KPaVO4 (Imma) was studied in HSE06 hybrid DFT, where its calculated direct band gap equals 2.67 eV and its bandgap calculated with spin–orbit coupling (SOC) equals 2.57 eV. Within HSE06 hybrid DFT, Na2NpTe4Y (P2/m) is found to have a calculated direct band gap of 1.66 eV. Within HSE06 hybrid DFT, CuIrS2 (R-3m) is found to have a calculated direct band gap of 2.31 eV, a bandgap calculated with spin–orbit coupling (SOC) of 2.04 eV and a calculated lowest direct bandgap including spin-orbit interaction of 2.30 eV. Within r2SCAN meta-GGA, AsPSrZn2 (P21/m) is found to have a calculated direct band gap of 0.88 eV.